Computed values

Crystal & Symmetry & System & Method & Remark & Result \\
\hline
Cr3AgO8 & C2/m, #12 & - & GGA-PBEsol & doubtful: the gap is so narrow that the bands may be crossed or inverted & calculated energy band gap 0.1 eV \\
Pd8GeAs2 & C2/m, #12 & - & r²SCAN & - & unsigned quadrupole coupling constant (QCC) of As 24.3 MHz; highest ν_NQR(As) 13.5 MHz \\
Zr4Al3 & P6/mmm, #191 & - & r²SCAN & - & R(450 nm) 56 %; R(550 nm) 61 %; R(633 nm) 61 %; R(650 nm) 61 % \\
Li2CaMgBr4Cl2 & P1, #1 & -1% axial strain in the [010] direction & GGA-PBEsol & - & static dielectric constant ε_0 9 \\
B20 RuGe & P213 & - & r2SCAN, harmonic & - & r2SCAN frequency of the lowest optical mode at Γ (negative values denote imaginary frequencies) 120 cm^-1; maximum Γ-point phonon frequency ω_max (r²SCAN, no non-analytic term correction) 298 cm^-1; softest cell-doubling zone-boundary phonon in r2SCAN (imaginary frequencies given as negative) 96 cm^-1; most negative vibrational frequency with the r2SCAN meta-GGA (0 if all frequencies are real) 0 cm^-1; highest r2SCAN phonon frequency 314 cm^-1; phonon DOS centroid (r2SCAN) 193 cm^-1 \\
Fr2K2Br3Cl & Pm, #6 & - & GGA-PBEsol & doubtful & harmonic average of the effective mass of holes over crystal directions 1.532 m_0 \\
LaCu2Sn & Pmmn, #59 & - & r²SCAN & - & calculated energy band gap 0.0 eV \\
LiGeSe2 & P-1, #2 & Va_Se defect, 2i site at (0.24, 0.02, 0.75), under the growth conditions most favorable for the defect & r2SCAN with HSE06 band edges & further charges may be stable & midgap formation energy 0.42 eV \\
hexagonal Ti2AlN(0001)/monoclinic LiTa3O8(110) contact & - & - & r2SCAN+rVV10 with HSE06 band edges & this method failed a lab check: a barrier's change between two metals on one substrate & Φ_Bn 0.41 eV; Φ_Bp 4.50 eV \\
Ti4InSbN2 & P-6m2 & - & r²SCAN & - & bare plasma frequency ω_pl 3.51 eV; rms band velocity at the Fermi level 2.88 ×10⁵ m/s; λ × ρ_0 13.0 ×10⁻¹⁶ Ω m²; smallest intraband plasma frequency 2.28 eV; ħω_p (max) 3.99 eV; ρλ along the most favorable axis 9.92 ×10⁻¹⁶ Ω m² \\
Cu3Au2Ga2 & C2/m, #12 & - & r²SCAN & - & bare plasma frequency ω_pl 6.77 eV; rms band velocity at the Fermi level 9.86 ×10⁵ m/s; λ × ρ_0 11.1 ×10⁻¹⁶ Ω m²; smallest intraband plasma frequency 6.56 eV; ħω_p (max) 7.08 eV; ρλ along the most favorable axis 10.4 ×10⁻¹⁶ Ω m² \\
BAlN2 & Pca2_1, #29 & (001) biaxial strain, ε = -1.5% & PET-OMAD-S (machine-learned potential) & - & V/N 8 A^3/atom \\